Q: What does r2SCAN give for ScMgGaAl in Pmmm?
A: The resistivity times mean free path along worst axis is 16.4 ×10⁻¹⁶ Ω m².

Task: estimate the r2SCAN result for Sr2Ca3Zn4 in P21/c.
Answer: resistivity times mean free path along worst axis 27.9 ×10⁻¹⁶ Ω m²

Task: estimate the r2SCAN result for Tm$_2$MgGe$_2$ in P4/mbm.
Answer: resistivity times mean free path along worst axis 44.3 ×10⁻¹⁶ Ω m²

Q: What does r2SCAN give for VRu$_2$Zn in Cmcm?
A: The resistivity times mean free path along worst axis is 16.1 ×10⁻¹⁶ Ω m².